First-principles data

When MnTiW2 (space group F-43m) is calculated with r2SCAN meta-GGA, the lattice constant a is 6.144 Å. When GeMg2SiSr2 (space group Pmc2_1) is calculated with HSE06 hybrid DFT, the volume is 26 Å³/atom. We ran r2SCAN meta-GGA on Ag6Ga8Mg (space group R-3) and found that its interband ε2 (0.5 eV) is 144, its interband ε2 (0.75 eV) is 82, its interband ε2 (1 eV) is 67, its interband ε2 (1.25 eV) is 46, its interband ε2 (1.5 eV) is 37 and its interband ε2 (2 eV) is 27. When Ba2InO6Rh (space group Fm-3m) is calculated with r2SCAN meta-GGA, the absorption of a small sphere in water (400 to 700 nm) is 8.8 μm²/μm³ and the absorption of a small sphere in water (700 to 1350 nm) is 4.2 μm²/μm³. We ran rVV10 on a 2D form of Pt2SSe7Sn2 (space group Cm) (1 layer) and found that its cleavage energy is 0.5 J/m2. We ran HSE06 hybrid DFT on the (110) surface of NiIn2S4 (space group Imma) (ending in half a plane of In over S, from the bulk band edges) and found that its surface electron affinity is 4.0 eV. When Pb5S4Se (space group C2/m) (on the lattice of Ca5S4Se) is calculated with PET-OMat-S (machine-learned potential) (remark: without LO-TO splitting), the highest zone-center phonon frequency is 248 cm-1. When Ca2CuP3Zn2 (space group P6_3/mmc) (at 300 K) is calculated with r2SCAN meta-GGA, the frequency below which heat is carried in 100 nm grains (50%) is 83 cm-1 and the frequency below which heat is carried in 100 nm grains (90%) is 149 cm-1. We ran r2SCAN+rVV10 on K3Ce3MnS8 (space group R-3m) and found that its quadrupole coupling size (Mn) is 10.1 MHz and its highest NQR line (Mn) is 3.02 MHz. We ran MACE-MPA-0 (machine-learned potential) on CCoLa2Pt (space group P4/mmm) (remark: without LO-TO splitting) and found that its highest zone-center phonon frequency is 758 cm-1. When a-Ta0.8La0.2O2.3 deposited on Ge is calculated with r2SCAN meta-GGA (remark: a learned potential made the glass; this method failed its lab check), the insulator density is 6.934 g/cm³ and the insulator's optical permittivity is 3.995. When NbO2 (space group P6_3/mmc) is calculated with r2SCAN+D3(BJ), the formation energy is -2.5 eV/atom. When NbO2 (I41/a) is measured, the formation enthalpy is -190 kcal/mol (298 K). We ran HSE06 hybrid DFT on v_O in orthorhombic-I HfO2 (space group Pbca) (site 8c at 0.0 0.02 0.74) (remark: further charges may be stable) and found that its transition level above valence band (+2/+1) is 3.90 eV, its transition level below conduction band (+2/+1) is 2.07 eV, its transition level above valence band (+1/0) is 3.94 eV, its transition level below conduction band (+1/0) is 2.03 eV, its transition level above valence band (0/-1) is 5.52 eV and its transition level below conduction band (0/-1) is 0.45 eV. We ran r2SCAN meta-GGA on neutral v_O in O5Si2Sr (space group Cmce) (site 8f at 0 0.01 0.76, O-rich) and found that its formation energy is 5.3 eV. When Sn(100) on a Zr-terminated ZrB2(0001) substrate is calculated with r2SCAN+rVV10, the work of separation is 3.26 J/m², the work of adhesion (at most twice the metal's surface energy) is 1.19 J/m², the contact angle is 0 degrees and the spacing is 2.47 Å. When a (100) slab of InPtRhSc (space group I-4m2) (12.8 Å film) is calculated with HSE06 hybrid DFT, the computed band gap is 0.0 eV. We ran mBEEF on MgLaNi2Bi2 (space group P-3m1) and found that its formation energy is -0.5 eV/atom. When the junction between Al0.4375Ga0.5625N and Al0.125Ga0.875N grown on GaN(0001) is calculated with HSE06 + spin-orbit coupling (remark: this method failed a lab check: barrier for holes), the hole barrier from the first layer into the second is -0.172 eV. We ran r2SCAN+U on Fe2O12Se3 (space group P2_1/c) (remark: without LO-TO splitting) and found that its highest zone-center phonon frequency is 988 cm-1. When Hf22N16O24UZn (space group Pm) is calculated with r2SCANh, the net magnetic moment is 0.0 μB/atom. When Ba4LiPa3S12 (space group Im-3m) is calculated with r2SCAN+rVV10, the field gradient's asymmetry (Pa) is 0.00. When Pd3B/ZnO(000-1) is calculated with r2SCAN with HSE06 band edges (remark: this method failed its lab check), the electron barrier is 0.52 eV and the hole barrier is 1.98 eV. When v_Ca in Ca3O8P2 (space group R-3m) (site 6c at 0 0 0.2, in the growth that favours it most) is calculated with r2SCAN with HSE06 band edges (remark: further charges may be stable), the formation energy with Fermi level at valence band top (charge +1) is 3.57 eV, the formation energy with Fermi level at valence band top (charge -1) is 3.67 eV and the formation energy with Fermi level at valence band top (charge -2) is 5.32 eV. We ran r2SCAN meta-GGA on Al4CaRh (space group Pmma) and found that its bulk modulus is 84 GPa.